Lu2TiO5 in Pnma was studied in r²SCAN, where its B/G equals 2.08, its speed of sound (longitudinal) equals 5.75 km/s, its S-wave velocity VS equals 3.11 km/s, its mean acoustic wave velocity equals 3.48 km/s, its Debye characteristic temperature equals 443 K and its κ_min equals 1.2 W m-1 K-1.
Li2HfZn2In in I4/mmm was studied in optB86b-vdW (remark: doubtful: it includes the strain energy of another functional's geometry), where its ΔH_mix relative to Li2HfZn3 (P4/mmm) and Li2HfIn3 (P4/mmm) equals 4.770 meV per atom.
Sc10Sn3Te3 in P-62m was studied in r²SCAN, where its Sc 3d electron count per atom (filled states) equals 2.0, its Sc 3d-band center vs. EF (occupied states) equals -1.66 eV, its Sn 5s electron count per atom (filled states) equals 1.4, its Sn 5s-band center vs. EF (occupied states) equals -7.95 eV, its Sn 5p electron count per atom (filled states) equals 3.4 and its Sn 5p-band center vs. EF (occupied states) equals -2.49 eV.
Within r²SCAN, Gd(IO3)3 in P21/c is found to have a me* of 3.80 m_0.
Within r2SCAN+rVV10, BaCdSbF (101) in P4/nmm (top layer Sb, then CdF, from the bulk band edges) is found to have a CBM depth below vacuum of 3.74 eV.
cubic Ti2C (100) on a tetragonal Cu2HgSiTe4 (001) substrate was studied in r2SCAN+rVV10 with HSE06 band edges (remark: this method failed a lab check: a barrier's change between two metals on one substrate), where its n-type SBH equals 0.273 eV and its p-type SBH equals 0.420 eV.
Within r²SCAN, rhenium dinitride (ReN2) in P2_1/c is found to have a ρ × λ (worst axis) of 316 ×10⁻¹⁶ Ω m².
Within r²SCAN, PdSn in Pnma is found to have a phonon free energy Fph(50 K) of 22 meV per atom, a phonon free energy Fph(100 K) of 17 meV per atom, a phonon free energy Fph(200 K) of -8 meV per atom, a phonon free energy Fph(298 K) of -44 meV per atom, a phonon free energy Fph(600 K) of -200 meV per atom and a phonon free energy Fph(1000 K) of -466 meV per atom.
Within r²SCAN, InGa7O12 in P-1 is found to have a static dielectric constant of 10.8.
Within HSE06, C3H6Cl4N3O2P3 in Cmc2_1 is found to have a computed band gap Eg of 5.77 eV.
Within r2SCAN+rVV10, Ba3CaSe4 in Cmmm is found to have a shortest Ca–Se distance of 3.10 Å and a shortest Ba–Se distance of 3.23 Å.
Within r2SCAN + spin-orbit coupling, Rb2BaThO4 in P2/m is found to have a valence-band spin-splitting energy of 0.00 meV, a spin-splitting parameter α of the valence band of 0.00 eV Å, a conduction band spin-splitting energy of 0.00 meV and a spin-splitting parameter α of the conduction band of 0.00 eV Å.